Simulation summary

Task: estimate the BEEF-vdW result for As₄Ba₃Pd (space group No. 71).
Answer: volume of the unit cell 505.4 Å³ and number of formula units Z 2

Q: What does PET-OMat-S (machine-learned potential) give for PdSi₂Ti (space group No. 11)?
A: The volume of the unit cell is 121.2 Å³ and the number of formula units Z is 2.

Task: estimate the rev-vdW-DF2 result for STe₇Ti₂W₂ (space group No. 156).
Answer: cell volume V 300.9 Å³ and number of formula units Z 1

Q: What does MACE-MPA-0 (machine-learned potential) give for Ti₂WZr (space group No. 225)?
A: The unit cell volume is 281.8 Å³ and the number of formula units Z is 4.

Task: estimate the r²SCAN result for Nb5V (space group Cmmm).
Answer: volume of the unit cell 209.6 Å³, number of atoms in the cell 12 and volume per atom 17.47 Å³

Q: What does PBE give for ordered Mg₀.₂Zn₀.₈Se₀.₂Te₀.₈ (space group No. 44)?
A: The cell volume (20 atoms) is 584.2 Å³.

Task: estimate the r²SCAN result for YRhGe3 (space group I4mm).
Answer: unit-cell volume 188.7 Å³ and number of atoms in the cell 10

Q: What does revPBE give for tetragonal F₂HK?
A: The cell volume V (16 atoms) is 250.4 Å³.